Calculated properties

1. Li3MnV4O12 in #1: r2SCAN+U magnetisation 0.29 T
2. tetragonal ZnGeAs2(100)/cubic Si(100) stack, coincidence cell 2: r2SCAN+rVV10 with dielectric-dependent hybrid r2SCAN band edges (remark: this method missed its lab check) valence offset (film less substrate) 0.30 eV, conduction offset (film less substrate) 0.17 eV
3. V2Mn2Ga in #6: r2SCAN volume 13.6 Å³/atom
4. Ca3Mg in P4/mmm: r2SCAN colour CIELAB (L*) 86, colour CIELAB (a*) 1, colour CIELAB (b*) 14, colour CIELAB (C*) 14